DFT results

* hexagonal CaLaPd4Ge2(11-20) slab [P-6m2, No. 187], film 10.9 angstroms in thickness: GGA-PBEsol electronic density of states near the Fermi level (within about 0.2 eV) 0.664 states/eV per atom
* Ba2Pd3Ga4Sn [P-4m2]: r²SCAN main component Vzz of the EFG tensor at Ba 1.72 ×10²¹ V/m², Ba quadrupolar asymmetry parameter ηQ 0.25, magnitude of the Ba quadrupole coupling constant 9.82 MHz, highest Ba NQR frequency 4.96 MHz, main component Vzz of the EFG tensor at Sn -12.5 ×10²¹ V/m², Sn quadrupolar asymmetry parameter ηQ 0.00
* tetragonal Mg2B24C [P-4n2, No. 118], aluminum incorporated on the carbon sublattice: HSE trap level Et − Ev (+3/+1) 0.09 eV, trap depth Ec − Et (+3/+1) 3.30 eV, trap level Et − Ev (+1/0) 0.87 eV, trap depth Ec − Et (+1/0) 2.52 eV, trap level Et − Ev (0/-1) 1.52 eV, trap depth Ec − Et (0/-1) 1.87 eV
* monoclinic K2SnCl4 [Cc, No. 9]: r²SCAN+rVV10 electron self-trapping energy 1.29 eV, self-trapped electron level depth 2.90 eV
* AlSnSe [R-3m]: HSE06+SOC 900 K thermoelectric power (TEP) without doping -31 uV/K
* monoclinic Cu2HgSiTe2Se2 [C2, No. 5], missing tellurium atom: DD-RSH-CAM trap level Et − Ev (0/-1) 0.91 eV, trap depth Ec − Et (0/-1) 0.18 eV
* NaSbO3 [Pm-3m]: r²SCAN enthalpy of formation -1.66 eV atom⁻¹
* FeB [Cmcm]: r²SCAN mass per unit volume 6.87 g/cm^3, formation energy with respect to competing phases -51 meV/atom, cohesion energy 5.69 eV atom⁻¹, electronic DOS g(EF) 0.46 per eV per atom [experimental value: FeB (Pnma): density 6.71 g/cm³ (X-ray density)]
* BaMgPdAu [R3m]: r²SCAN real permittivity ε′ at 633 nm -6.9, imaginary part of the dielectric constant at a wavelength of 633 nm 10
* monoclinic Ag2CdSiTe2Se2 [C2, No. 5], bands: hse06, direction: fastest, kelvin: 300, field: 20, length: 50, alpha: 5, height: 0.17: ensemble Monte Carlo (on r²SCAN's valleys corrected by HSE06, with an input set by hand) (remark: with an input chosen by hand) MC-simulated electron mobility μn along the applied field 840 cm²/Vs
* trigonal NaMgCuF6 [P312, No. 149]: GGA-PBEsol lowest zone-center optical phonon frequency (negative if imaginary) 126.5 cm^-1
* trigonal NbVInC [P-3m1, No. 164]: r²SCAN V–C nearest-neighbor distance 2.05 Å, Nb–C nearest-neighbor distance 2.18 Å, V–In nearest-neighbor distance 2.92 Å
* orthorhombic MgZnMoO4 [Imma, No. 74]: r²SCAN+U m*_DOS (electrons) 5.2 m₀, effective density of states in the conduction band at 300 K 3e+20 per cm³, energy offset of the next same-spin conduction band 1.13 eV, effective mass of holes 2.2 m₀, hole DOS effective mass 2.3 m₀, effective DOS Nv (T = 300 K) 8.6e+19 per cm³
* Au4Ge [Cmmm]: r²SCAN σ_abs/V for a small spherical nanoparticle in water at λ = 400–700 nm 25 μm²/μm³, σ_abs/V for a small spherical nanoparticle in water at λ = 700–1350 nm 2.9 μm²/μm³
* tetragonal Rb2MgSnS4 [I-4, No. 82]: r²SCAN+rVV10 E above hull 24 meV/atom, cohesion energy 3.65 eV atom⁻¹, mass per unit volume 3.18 g/cm^3, formation energy with SOC -1.238 eV atom⁻¹
* trirutile NiTa2O6: r²SCAN+U in-plane (ab) electron effective mass 3.8 m₀, electron mass parallel to the c-axis 1.1 m₀
* Y6SbS4 [Cmcm]: r²SCAN Im ε_inter at ħω = 3 eV 5.0, Im ε_inter at ħω = 5 eV 5.4
* monoclinic Y2AgC [P21/m, No. 11]: r²SCAN plasma energy 3.37 eV, Fermi velocity vF (rms) 4.31 ×10⁵ m/s, ρ·λ 20.3 ×10⁻¹⁶ Ω m², smallest principal plasma frequency 2.46 eV, maximum plasma energy ħω_p 3.85 eV, electrical resistivity times electron mean free path (ρ·λ) for transport along the best axis 16.3 ×10⁻¹⁶ Ω m²
* tetragonal SrCaSb(100) slab [I4/mmm, No. 139], film 4.8 angstroms in thickness: r²SCAN+D3(BJ)+SOC (remark: doubtful: it includes the strain energy of another functional's geometry) surface energy 0.65 J m-2
* rhombohedral FeInO3 [R3m, No. 160]: HSE calculated Eg (direct) 3.03 eV, mass per unit volume 6.19 g/cm^3, formation energy with respect to competing phases 21 meV/atom
* orthorhombic AgSnGe2Se4 [Fmm2, No. 42]: r²SCAN average QTAIM charge of Ag 0.39 e, average QTAIM charge of Sn 1.07 e, average QTAIM charge of Ge 0.71 e, average QTAIM charge of Se -0.72 e
* Cd0.625Pd0.375Se [P63mc, No. 186], substitutionally disordered alloy: r²SCAN+rVV10 (remark: The cell didn't keep the structure that is given, since its atoms moved up to 1.2 Å from their sites, the atoms of one kind of site moved 0.47 Å together and it was strained by 12%, so its values are those of a distorted form) ⟨Cd–Se⟩ bond length 2.67 Å, ⟨Pd–Se⟩ bond length 2.50 Å
* tetragonal BaSrMg2F8 [I-4, No. 82]: r²SCAN root mean square atomic displacement (F, ∥ c, 298 K) 0.143 Å, √⟨u_⊥c²⟩ of F at 298 K 0.159 Å
* NaErSe2 [R-3m]: HSE (remark: 4f levels left out) calculated band gap Eg 2.71 eV
* Ag2ZnFeF7 weberite: r²SCAN+U average QTAIM charge of Ag 0.80 e, average QTAIM charge of Zn 1.54 e, average QTAIM charge of Fe 2.14 e, average QTAIM charge of F -0.76 e
* Cu2FeSiS4 [I-42m], at 600 K: r²SCAN cubic-to-harmonic force ratio in percent at classical thermal displacements 28, percent of heat-carrying phonon scattering due to four-phonon processes 24, 100 × κC/(κP + κC) 6
* rhombohedral Au2In2SnSb [R3m, No. 160]: HSE03 calculated band gap Eg 0.00 eV
* hexagonal Rb2CdZnP2 [P-6m2, No. 187]: HSE calculated lowest direct band-gap energy E_dir 0.819 eV, hole effective mass (harmonic mean over directions) 0.209 m₀
* rhombohedral NiSnO3 [R3c, No. 161]: r²SCAN+U shear modulus G 93 GPa, tensile modulus 241 GPa
* tetragonal CaAl2Se4 [I-4, No. 82]: PET-OMat-S (machine-learned potential) bulk modulus B 21 GPa
* Ba2MnTiO6 [R-3m], at 600 K: r²SCAN+U phonon thermal conductivity in the a direction inside one 100 nm grain 2.4 W/mK, lattice thermal conductivity along the b axis within a single 100 nm grain 2.4 W/mK, lattice thermal conductivity along the c axis within a single 100 nm grain 2.8 W/mK
* hexagonal Mg4IrPtGe2 [P-6m2, No. 187]: r²SCAN reflectance (λ = 450 nm) 48 %, reflectance (λ = 550 nm) 49 %, reflectance (λ = 633 nm) 49 %, reflectance (λ = 650 nm) 48 %